DFT results

compound & symmetry & case & method & remark & result & experiment \\
\hline
NiPt & P2/m & - & PBEsol+DMFT & - & electronic specific heat coefficient C$_{el}$/T 15.870 mJ/(mol K²) & Pt0.5Ni0.5 (alloy, disordered fcc, Fm-3m): Sommerfeld coefficient 12.81 mJ/(mol K²) (polycrystal, disordered, low-temperature specific heat) \\
YCo$_2$Si & Cmcm & - & r²SCAN & - & energy above hull (E$_{hull}$) 21 meV atom⁻¹; cohesive energy 5.08 eV atom⁻¹; N(E$_F$) 0.46 per eV per atom; bare linear specific-heat coefficient γ$_b$ 4.40 mJ/(mol K²); crystallographic density D$_x$ 6.32 g/cc & - \\
Ag$_2$GaInS$_4$ & I$\bar{4}$ & - & r²SCAN & - & lowest q = 0 optical phonon frequency ν$_{opt}$ (minus sign if imaginary) 30.90 cm-1; coefficient of linear expansion at 300 K averaged over the three principal axes 5.348 ppm/K; macroscopic Grüneisen parameter at 300 K 0.627; heat capacity C$_p$ at 300 K 184.00 J/(mol K); entropy at 298.15 K 288.08 J/(mol K) & - \\
LaCoGe$_2$ & Cmcm & - & r²SCAN & - & vib. entropy (50 K) 14.4 J/(mol K); vib. entropy (100 K) 50.0 J/(mol K); vib. entropy (200 K) 106.0 J/(mol K); vib. entropy (298 K) 142.8 J/(mol K); vib. entropy (600 K) 210.8 J/(mol K); vib. entropy (1000 K) 261.6 J/(mol K) & - \\
post-perovskite CaSnO$_3$ & - & - & GGA-PBEsol & - & lowest q = 0 optical phonon frequency ν$_{opt}$ (minus sign if imaginary) 84.56 cm-1; coefficient of linear expansion at 300 K averaged over the three principal axes 9.364 ppm/K; macroscopic Grüneisen parameter at 300 K 1.458; heat capacity C$_p$ at 300 K 100.50 J/(mol K); entropy at 298.15 K 97.55 J/(mol K) & CaSnO3 (Pnma): standard entropy 83.7 J/(mol K) (298 K) \\
Tl3Au2Br7 & I4/mmm & - & r²SCAN+rVV10 & - & energy above hull (E$_{hull}$) 44 meV atom⁻¹; cohesive energy 2.64 eV atom⁻¹; N(E$_F$) 0.12 per eV per atom; bare linear specific-heat coefficient γ$_b$ 3.5 mJ/(mol K²); crystallographic density D$_x$ 7.04 g/cc; energy of formation including the spin-orbit interaction -0.497 eV atom⁻¹ & - \\
tistarite (Ti$_2$O$_3$) & - & (11$\bar{2}$0) face, thickness t = 7.6 Å & PBEsol+DMFT & - & electronic specific heat coefficient C$_{el}$/T 3.235 mJ/(mol K²) & - \\
non-crystalline Hf$_{27.5}$Y$_{11.8}$O$_{36.4}$N$_{24.3}$ & - & - & r²SCAN+rVV10 & a learned potential made the glass & vibrational contribution to the entropy at 300 K 2.57 k_B per atom; zero point energy E$_{ZP}$ 64.7 meV atom⁻¹ & - \\